DFT results

monoclinic TaSe3 [P2_1/m] / r2SCAN+D4 / volume of the unit cell (Z = 4) 353.6 Å³
RbSrCl3 [R-3] / r2SCAN+rVV10 / cell volume (hexagonal axes) 1058 Å³ / number of atoms in the cell 30
hexagonal NaGeSb [P6_3mc] / PBEsol / conventional cell volume 164.1 Å³ / number of formula units Z 2 / volume per atom 27.35 Å³
bcc Fe / AM05 / unit cell volume (2 atoms) 21.62 Å³
CdHfMoO6 [P312] / PET-MAD-S 1.6 (machine-learned potential) / unit cell volume (9 atoms) 114.6 Å³
monoclinic Cu2O(SeO4) [C2/c] / r2SCAN+U / unit cell volume 371.5 Å³ / number of formula units Z 4
orthorhombic CsNa2BO3 [Pmmn] / PBE / unit cell volume 210.3 Å³ / number of atoms in the cell 14
orthorhombic Ba2GeS [Pnma] / r2SCAN+rVV10 / cell volume V (16 atoms) 518.7 Å³ / volume per atom 32.42 Å³